{"formula": "AgZn3", "sg": "Cmcm", "xc": "r2SCAN", "elastic constant (C11) [GPa]": 154, "elastic constant (C12) [GPa]": 66.2, "elastic constant (C13) [GPa]": 75.0, "elastic constant (C22) [GPa]": 138, "elastic constant (C23) [GPa]": 77.4, "elastic constant (C33) [GPa]": 183}
{"formula": "Hf3ZrBi2P2", "sg": "P3m1", "xc": "r2SCAN", "elastic constant (C11) [GPa]": 181, "elastic constant (C12) [GPa]": 73.6, "elastic constant (C13) [GPa]": 89.6, "elastic constant (C33) [GPa]": 200, "elastic constant (C44) [GPa]": 104, "elastic constant (C14) [GPa]": 0.9}
{"formula": "MgMnRhPt", "sg": "F-43m", "xc": "r2SCAN", "elastic constant (C11) [GPa]": 221, "elastic constant (C12) [GPa]": 121, "elastic constant (C44) [GPa]": 97.2}
{"formula": "La2NiAu2", "sg": "C2/m", "xc": "r2SCAN", "elastic constant (C46) [GPa]": -3.7}
{"formula": "La5TeS4", "sg": "Immm", "xc": "r2SCAN+rVV10", "elastic constant (C44) [GPa]": 19.6, "elastic constant (C55) [GPa]": 86.2, "elastic constant (C66) [GPa]": 19.8}
{"formula": "HfNi5B2", "sg": "Immm", "xc": "r2SCAN", "elastic constant (C44) [GPa]": 82.1, "elastic constant (C55) [GPa]": 192, "elastic constant (C66) [GPa]": 145}
{"formula": "Ce2Ni7P4", "sg": "Pmn2_1", "xc": "r2SCAN", "elastic constant (C44) [GPa]": 58.2, "elastic constant (C55) [GPa]": 77.9, "elastic constant (C66) [GPa]": 71.4}
{"formula": "scheelite-type barium tungstate", "sg": "I4_1/a", "xc": "r2SCAN", "elastic constant (C16) [GPa]": -11.3}
{"formula": "C18H12CuIN6S2", "sg": "P-1", "xc": "r2SCAN+rVV10", "elastic constant (C45) [GPa]": 0.4, "elastic constant (C46) [GPa]": -0.5, "elastic constant (C56) [GPa]": -1.5}
{"formula": "Ca2LaCuSe4", "sg": "Cmcm", "xc": "r2SCAN+rVV10", "elastic constant (C11) [GPa]": 130, "elastic constant (C12) [GPa]": 43.8, "elastic constant (C13) [GPa]": 31.3, "elastic constant (C22) [GPa]": 96.0, "elastic constant (C23) [GPa]": 43.3, "elastic constant (C33) [GPa]": 91.1}
{"formula": "monoclinic sodium antimony disulfide", "xc": "r2SCAN", "elastic constant (C11) [GPa]": 43.2, "elastic constant (C12) [GPa]": 15.9, "elastic constant (C13) [GPa]": 23.4, "elastic constant (C22) [GPa]": 35.1, "elastic constant (C23) [GPa]": 7.9, "elastic constant (C33) [GPa]": 82.0}
{"formula": "Ba2Al2As3", "sg": "C2/m", "xc": "r2SCAN+rVV10", "elastic constant (C44) [GPa]": 15.2, "elastic constant (C55) [GPa]": 24.4, "elastic constant (C66) [GPa]": 18.3, "elastic constant (C15) [GPa]": -4.2, "elastic constant (C25) [GPa]": 1.8, "elastic constant (C35) [GPa]": 1.2}
{"formula": "YMg3Zn", "sg": "P2_1/m", "xc": "r2SCAN", "elastic constant (C44) [GPa]": 51.2, "elastic constant (C55) [GPa]": 36.5, "elastic constant (C66) [GPa]": 44.4, "elastic constant (C15) [GPa]": 1.3, "elastic constant (C25) [GPa]": -3.4, "elastic constant (C35) [GPa]": 2.1}
{"formula": "Y4Pt3Ga", "sg": "Pmm2", "xc": "r2SCAN", "elastic constant (C11) [GPa]": 123, "elastic constant (C12) [GPa]": 82.7, "elastic constant (C13) [GPa]": 71.3, "elastic constant (C22) [GPa]": 136, "elastic constant (C23) [GPa]": 89.3, "elastic constant (C33) [GPa]": 153}